Q: What does DFT-r2SCAN give for α-NiK3O2?
A: The site-resolved magnetic moment (Ni) is 0.81 Bohr magnetons and the site-resolved magnetic moment (O) is 0.09 Bohr magnetons.

Q: What does DFT-r2SCAN give for Co3NiBaO8 (space group R-3m, no. 166)?
A: The site-resolved magnetic moment (Ni) is -0.11 Bohr magnetons and the site-resolved magnetic moment (Co) is 0.27 Bohr magnetons.